{"formula": "chalcopyrite MgSiN2", "sg": "I-42d", "xc": "GGA-PBEsol", "unit-cell volume (Z = 4) [Å³]": 170.0}